Computed values

Ga2F3 (space group C2/m); PET-OMAD-S (machine-learned potential); mean atomic volume: 14.2 Å^3/atom
AlMoSiN (space group P6$_{3}$mc, No. 186); PBEsol; mean atomic volume: 11.9 Å^3/atom